Computed values

[r²SCAN] calcium titanium chloride (CaTiCl6) in No. 166: cell volume (hexagonal axes) = 838.2 Å³, number of formula units Z = 3, volume per atom = 34.93 Å³
[PBEsol] AlGe in P-1: cell volume (4 atoms) = 83.49 Å³
[r²SCAN+rVV10] yttrium aluminum selenide (Y3AlSe2) in No. 71: volume of the unit cell (Z = 2) = 298.1 Å³
[PET-MAD-S 1.6 (machine-learned potential)] silver(I) dicyanamide (AgC2N3) in No. 62: unit-cell volume = 351.1 Å³, number of atoms in the cell = 24
[PBEsol] iron monoaluminide (FeAl) in No. 62: cell volume V (Z = 4) = 99.08 Å³, volume per atom = 12.38 Å³
[r²SCAN+D4] AuCl2 in P-1: volume of the conventional unit cell (Z = 4) = 304.6 Å³, volume per atom = 25.38 Å³
[PET-OMat-S+D3(BJ) (machine-learned potential)] chalcopyrite-type zinc tin antimonide: cell volume V = 501.7 Å³, number of formula units Z = 4
[r²SCAN] Cu4ZnAl in C2/m: unit cell volume (Z = 2) = 146.6 Å³
[r²SCAN] TlNbO3 in P4mm: cell volume = 80.19 Å³, number of formula units Z = 1
[r²SCAN] strontium vanadium oxide (Sr19V12O49) in No. 143: cell volume V (Z = 1) = 1318 Å³, volume per atom = 16.48 Å³
[MACE-MPA-0 (machine-learned potential)] Mn-Ir compound Mn2Ir in No. 12: cell volume V (12 atoms) = 146.9 Å³
[PET-OMat-S (machine-learned potential)] Ru3Ga in I4/mmm: cell volume = 111.9 Å³, number of formula units Z = 2
[PW91] AlGaP2 in P3m1: unit cell volume = 84.70 Å³, number of formula units Z = 1
[PBEsol] lanthanum nickel copper germanide (La2NiCuGe2) in No. 187: unit-cell volume = 125.8 Å³, number of formula units Z = 1
[LDA] HfBC in No. 194: volume of the conventional unit cell (6 atoms) = 54.04 Å³
[HSE06] cesium strontium fluoride (Cs2SrF4) in No. 139: unit cell volume = 341.2 Å³, number of atoms in the cell = 14, volume per atom = 24.37 Å³